{"formula": "K₃TlNp₂S₆", "sg": "C2/m, no. 12", "xc": "HSE06", "theoretical band gap [eV]": 1.5}
{"formula": "Ba₆Ga₂O", "sg": "P2₁/c, no. 14", "xc": "r2SCAN", "formation energy [eV per atom]": -0.8}